When KAs4O6(N3) in P6/mmm, hexagonal is calculated with r2SCAN+rVV10, the cell volume V (14 atoms) is 218.8 Å³.
When AgAu3Hg4S4 in P-1, triclinic is calculated with DFT (r2SCAN), the cell volume V is 297.5 Å³, the number of atoms in the cell is 12 and the volume per atom is 24.79 Å³.
When Pb2MnO4 in P-42_1c, tetragonal is calculated with SCAN, the cell volume V (Z = 8) is 843.9 Å³.
When Sr2TlInBrCl5 in P1 is calculated with vdW-DF-cx, the cell volume V is 335.3 Å³ and the number of atoms in the cell is 10.
When RhAuSn2 in C2/m, monoclinic is calculated with DFT (r2SCAN), the cell volume V (Z = 6) is 493.2 Å³.
When Zn2InAl2 in I4/mmm, tetragonal is calculated with PET-MAD-S 1.6 (machine-learned potential), the cell volume V is 183.6 Å³ and the number of formula units Z is 2.
When ordered Ga0.5Al0.5As0.25P0.75 in P3m1, trigonal is calculated with DFT (PBEsol), the cell volume V (8 atoms) is 167.1 Å³.
We ran PBE+D4 on NaBaIn3P4 in P-43m and found that its cell volume V (Z = 1) is 263.1 Å³.
We ran DFT (PBEsol) on Na6MnO4 in P6_3mc, hexagonal and found that its cell volume V is 297.1 Å³ and its number of atoms in the cell is 22.
When GeSe2 in Fdd2 is calculated with DFT (PBEsol), the cell volume V (72 atoms) is 2067 Å³.
When KTlSiF6 in F-43m is calculated with DFT (r2SCAN), the cell volume V is 568.1 Å³ and the number of formula units Z is 4.
When ordered Cd0.5Zn0.5S in P3m1, trigonal is calculated with PET-OMAD-S (machine-learned potential), the cell volume V (4 atoms) is 87.59 Å³ and the volume per atom is 21.90 Å³.
We ran r2SCAN+rVV10 on ThSc in Fd-3m, cubic and found that its cell volume V is 896.0 Å³ and its number of atoms in the cell is 32.
When NaAgAu2F8 in I422 is calculated with DFT (PBEsol), the cell volume V (Z = 2) is 342.4 Å³ and the volume per atom is 14.27 Å³.
When CaWF6 in Fm-3m is calculated with MS-PBEl, the cell volume V (Z = 4) is 622.2 Å³ and the volume per atom is 19.44 Å³.
We ran HSEsol on diyttrium carbide electride and found that its cell volume V (hexagonal axes, Z = 3) is 203.0 Å³.
When NbWV2Ge2 in P4mm, tetragonal is calculated with SCAN, the cell volume V is 87.98 Å³ and the number of atoms in the cell is 6.
When Sc2VIr5B2 in P4/mbm, tetragonal is calculated with DFT (r2SCAN), the cell volume V (Z = 2) is 269.0 Å³.
We ran r2SCANh on fluorite-type AuGa2 and found that its cell volume V (Z = 4) is 223.7 Å³.
We ran DFT (r2SCAN) on Nb3Ag in Pm-3n, cubic and found that its cell volume V is 142.6 Å³ and its number of formula units Z is 2.
When B2O3 (boron trioxide) in Cmcm, orthorhombic is calculated with DFT (r2SCAN), the cell volume V (Z = 4) is 199.4 Å³.
We ran r2SCAN+U+rVV10 on Cs2NiICl6 in I4/mmm, tetragonal and found that its cell volume V (Z = 2) is 616.2 Å³ and its volume per atom is 30.81 Å³.
We ran DFT (r2SCAN) on YbPd(CO3)2 in P-1 and found that its cell volume V is 120.4 Å³, its number of formula units Z is 1 and its volume per atom is 12.04 Å³.
When Na2SnS2Te in Imm2, orthorhombic is calculated with DFT (PBEsol), the cell volume V is 378.1 Å³ and the number of formula units Z is 2.
When ZrTiSi2Ge2 in P2, monoclinic is calculated with DFT (PBEsol), the cell volume V is 190.3 Å³ and the number of formula units Z is 2.
We ran hybrid DFT (HSE06) on In5Te6 in C2/m, monoclinic and found that its cell volume V is 680.8 Å³ and its number of atoms in the cell is 22.
When BeCdSeTe in Amm2, orthorhombic is calculated with SevenNet-l3i5 (machine-learned potential), the cell volume V (8 atoms) is 186.6 Å³.
We ran PBE+D3(BJ) on SiSSe in P3m1, trigonal and found that its cell volume V is 57.98 Å³, its number of formula units Z is 1 and its volume per atom is 19.33 Å³.
When LiCuAg2Cl4 in Fmm2, orthorhombic is calculated with DFT (r2SCAN), the cell volume V (32 atoms) is 738.1 Å³.
We ran DFT (LDA) on Ir (iridium) and found that its cell volume V (4 atoms) is 55.34 Å³.
We ran r2SCAN+SOC on Ta2WN3 in P-62c, hexagonal and found that its cell volume V (Z = 2) is 134.4 Å³.
We ran DFT (r2SCAN) on KCN (potassium cyanide) in Cc, monoclinic and found that its cell volume V (Z = 4) is 273.0 Å³.